[r²SCAN with HSE06 band edges] Mg5(BO3)3F (space group Pnma), Cl dopant on an O site, 8d (0.01, 0.14, 0.81), at the defect's most favourable chemical potentials: formation energy with Fermi level at valence band top (charge +1) = -1.48 eV, formation energy with Fermi level at valence band top (charge 0) = 3.92 eV, formation energy with Fermi level at valence band top (charge -1) = 8.75 eV
[r²SCAN with HSE06 band edges] defect chalcopyrite zinc thiogallate (space group I-4), Si dopant on a Ga site, 2c site (0, 0.5, 0.25), most favorable growth conditions for this defect (remark: further charges may be stable): formation energy with Fermi level at valence band top (charge +1) = -1.55 eV, formation energy with Fermi level at valence band top (charge -1) = 5.22 eV
[r²SCAN+rVV10 with HSE06 band edges] 1T-titanium(IV) sulfide (space group P-3m1), Nb dopant on a Ti site, at the allowed chemical potentials that minimize its formation energy: formation energy with Fermi level at valence band top (charge +1) = -0.02 eV, formation energy with Fermi level at valence band top (charge 0) = 0.33 eV
[r²SCAN+rVV10 with HSE06 band edges] Ag2SnTe2Se (space group Cmc21), N on Se's site, in the growth that favours it most: formation energy with Fermi level at valence band top (charge 0) = 2.98 eV, formation energy with Fermi level at valence band top (charge -1) = 3.06 eV
[r²SCAN+rVV10 with HSE06 band edges] Li2HPO3·H2O (space group P21/c), native H interstitial, chemical potentials set by the host's decomposition products: formation energy with Fermi level at valence band top (charge +1) = -3.06 eV, formation energy with Fermi level at valence band top (charge 0) = 2.10 eV, formation energy with Fermi level at valence band top (charge -1) = 5.70 eV
[r²SCAN with HSE06 band edges] CuAlTeS (space group Cc), Cu vacancy, in the growth that favours it most: formation energy with Fermi level at valence band top (charge 0) = 0.84 eV, formation energy with Fermi level at valence band top (charge -1) = 0.92 eV
[r²SCAN+rVV10 with HSE06 band edges] rock salt barium selenide (space group Fm-3m), Br dopant on a Se site, at the allowed chemical potentials that minimize its formation energy: formation energy with Fermi level at valence band top (charge +1) = -2.61 eV, formation energy with Fermi level at valence band top (charge 0) = 0.16 eV
[r²SCAN with HSE06 band edges] BaTe2O6 (space group Cmcm), Cl dopant on an O site, 4c site (0, 0.73, 0.25), most favorable growth conditions for this defect: formation energy with Fermi level at valence band top (charge -1) = 4.51 eV
[r²SCAN with HSE06 band edges] tetragonal yttrium oxyfluoride (space group P4/nmm), native F interstitial, at the allowed chemical potentials that minimize its formation energy (remark: further charges may be stable): formation energy with Fermi level at valence band top (charge +1) = 3.13 eV, formation energy with Fermi level at valence band top (charge -1) = 3.50 eV
[r²SCAN with HSE06 band edges] parawollastonite (calcium metasilicate) (space group P21/c), C dopant on an O site, 4e site at (0.27, 0.12, 0.39), most favorable growth conditions for the defect: formation energy with Fermi level at valence band top (charge +4) = -3.44 eV, formation energy with Fermi level at valence band top (charge +3) = -2.25 eV, formation energy with Fermi level at valence band top (charge +1) = 1.18 eV, formation energy with Fermi level at valence band top (charge 0) = 3.84 eV, formation energy with Fermi level at valence band top (charge -1) = 7.70 eV, formation energy with Fermi level at valence band top (charge -2) = 12.94 eV
[r²SCAN with HSE06 band edges] half-Heusler ScNiBi (space group F-43m), O on Bi's site, in the growth that favours it most (remark: further charges may be stable): formation energy with Fermi level at valence band top (charge -2) = 4.92 eV, formation energy with Fermi level at valence band top (charge -3) = 5.10 eV
[r²SCAN+rVV10 with HSE06 band edges] SbSe2 (space group C2/m), S dopant on a Se site, 4i site, fractional coordinates 0.35, 0, 0.4, growth regime where this defect forms most readily: formation energy with Fermi level at valence band top (charge 0) = 0.01 eV
[r²SCAN with HSE06 band edges] samarium iodate (Sm(IO3)3) (space group P21/c), O vacancy, Wyckoff 4e, x = 0.23, y = 0.21, z = 0.83, equilibrated with the competing phases the compound would decompose into (remark: further charges may be stable): formation energy with Fermi level at valence band top (charge +2) = -2.09 eV, formation energy with Fermi level at valence band top (charge +1) = -0.40 eV, formation energy with Fermi level at valence band top (charge 0) = 1.68 eV
[r²SCAN with HSE06 band edges] InAlO3 (space group P63/mmc), Si dopant on an Al site, at the allowed chemical potentials that minimize its formation energy: formation energy with Fermi level at valence band top (charge +1) = -1.96 eV, formation energy with Fermi level at valence band top (charge 0) = 2.05 eV
[r²SCAN with HSE06 band edges] zircon-type ZrSiO4, Zr vacancy, at the allowed chemical potentials that minimize its formation energy: formation energy with Fermi level at valence band top (charge +2) = 9.71 eV, formation energy with Fermi level at valence band top (charge 0) = 10.67 eV, formation energy with Fermi level at valence band top (charge -2) = 13.67 eV, formation energy with Fermi level at valence band top (charge -3) = 15.27 eV, formation energy with Fermi level at valence band top (charge -4) = 17.67 eV
[r²SCAN with HSE06 band edges] In6MoO12 (space group R-3), F dopant on an O site, 18f position, fractional coordinates 0.02, 0.18, 0.88, synthesis conditions most favouring the defect (remark: further charges may be stable): formation energy with Fermi level at valence band top (charge +1) = -3.18 eV